{"compound": "Ra2RhH6", "space_group": "Fm-3m", "system": "(110) surface", "method": "DFT (r2SCAN)", "E_surf [J/m^2]": 0.55}
{"compound": "CuHg2AlTe4", "space_group": "Pmn21", "system": "holes", "method": "r2SCAN + spin-orbit coupling", "remark": "The undoped crystal's own electrons and holes change the coefficient by 10 μV/K or more up to 10¹⁸ per cm³ at 600 K and up to 10¹⁹ at 900 K, and the second set's often at heavier doping and lower temperature too. Those values, of which some even have their sign reversed, hang on the gap, and on giving electrons and holes the same relaxation time. r2SCAN usually makes a gap too narrow. HSE06 gives these bands a gap of 0.80 eV", "Seebeck coefficient at room temperature and a carrier concentration of 1e+20 cm⁻³ [μV K⁻¹]": 107, "Seebeck coefficient at room temperature and a carrier concentration of 1e+21 cm⁻³ [μV K⁻¹]": 26}